Simulation summary

[r2SCAN+rVV10 shifted to the HSE06 gap] SnP2Se3S3 [R3]: computed optical absorption onset relative to E_g = 0.17 eV, optical absorption edge at 10 μm⁻¹ (direct transitions only) = 2.19 eV, α_direct at λ = 589 nm = 8.3 per μm, ideal PCE at 0.5 μm absorber thickness (direct transitions only) = 25.3 %
[r2SCAN+rVV10] ordered Mg0.25Hg0.75S [P-43m], neutral Mg-site vacancy, Mg-rich: ΔM_tot = 0.0 Bohr magnetons
[r2SCAN] LiScF4 (lithium scandium tetrafluoride) [I4_1/a], at 600 kelvin: κ_ph ∥ a = 3.0 W m⁻¹ K⁻¹, phonon thermal conductivity along b = 3.0 W m⁻¹ K⁻¹, c-axis lattice thermal conductivity = 3.2 W m⁻¹ K⁻¹
[r2SCAN + SOC] Ag2GeTeO6 [R3] (remark: The undoped crystal's own electrons and holes change the coefficient by 10 μV/K or more up to 10¹⁸ per cm³ at 600 K and up to 10¹⁹ at 900 K, and the second set's often at heavier doping and lower temperature too. Those values, of which some even have their sign reversed, hang on the gap, and on giving electrons and holes the same relaxation time. r2SCAN usually makes a gap too narrow. HSE06 gives these bands a gap of 1.97 eV): intrinsic Seebeck coefficient at 600 K with DOS scattering = -616 μV K⁻¹, intrinsic Seebeck coefficient at 900 K with DOS scattering = -395 μV K⁻¹